DFT results

Q: What does DFT-r2SCAN give for Au2MgZn (#123) (remark: doubtful)?
A: The mean Fermi velocity is 13.24 10⁵ m/s.